## Ba2SrCaSe4 (P2/m)
DFT (PBEsol) results
calculated maximum gap around the Fermi energy: 1.773 eV
calculated HOMO-LUMO energy gap ΔEHL: 1.773 eV

## ZrCuSi (Pnma), Cu and Si on each other's sites, charge: 0
r2SCAN meta-GGA results
energy cost of swapping two nearby atoms: 1.25 eV

## PbTe0.257Se0.743 (Fm-3m), random alloy
r2SCAN+rVV10 results
ΔE_mix: 12.1 meV atom⁻¹
mixing enthalpy interaction parameter: 0.126 eV per shared site
density ρ: 8.19 g/cc
relative volume of mixing ΔV_mix/V_Vegard: 0.1 %

## Cu8Ga (I4/mmm)
r2SCAN meta-GGA results
magnetization M: 0.0 μB/atom

## Ba2AlTaO6 (Fm-3m), Cu at an interstitial site (Cu(i))
the study of a defect (r2SCAN, against HSE06's band edges) results
defect formation energy for a midgap Fermi level, minimized over the allowed atomic chemical potentials: 4.94 eV
formation energy of interstitial Cu at mid-gap, referenced to elemental Cu: 4.94 eV

## Ta4SiB (P4/mcc)
r2SCAN meta-GGA results
C11: 438 GPa
C12: 141 GPa
C13: 152 GPa
C33: 412 GPa
C44: 178 GPa
C66: 174 GPa

## C16H6O10Ti2 (I4122)
r2SCAN+rVV10 results
remark: without LO-TO splitting
highest Γ-point phonon frequency: 3209 cm-1

## wurtzite CoO (P63mc), at 300 K
r2SCAN+U results
median mean free path of heat-carrying phonons: 75 nm
median velocity of the phonons responsible for heat conduction: 2.6 km/s
median relaxation time τ of the heat carriers: 25 ps

## In4Ga2Te3Se3 (P3m1), -2.4% biaxial strain in the (0001) plane
r2SCAN+D3(BJ) results
calculated min. direct gap: 1.013 eV

## Cs2TeOF4 (Cmcm)
r2SCAN meta-GGA results
density of states effective mass for electrons: 4.6 mₑ
effective DOS Nc (T = 300 K): 2.4e+20 cm^-3
spacing of the two lowest CBs: 0.04 eV
hole effective mass: 16 mₑ
hole DOS effective mass: 20 mₑ
NV (300 K): 2.2e+21 cm^-3

## film of ZrSe2(0001) [P-3m1] on Sr3GaN3(0001) [P63/m]
r2SCAN+rVV10 results
work of separation (WoS): 0.606 J/m2
shortest distance across the interface: 3.21 Å
interfacial dipole: 1.90 eV

## WNi2Si3 (Pmc21)
r2SCAN meta-GGA results
main component Vzz of the EFG tensor at W: -6.65 ×10²¹ V/m²
(Vxx − Vyy)/Vzz at the W site: 0.99